Calculations on BaF$_{8}$HgNa$_{2}$ [P2/m, no. 10] with r2SCAN shifted to the HSE06 gap yield a calculated absorption threshold measured from the band-gap energy of 0.05 eV, a photon energy hν at the 10 per micron onset of direct absorption of 1.94 eV, a direct absorption coefficient at 589 nm of 18 per μm and a limiting efficiency of a 0.5-micrometre-thick solar cell based on the direct absorption spectrum of 31.1 %.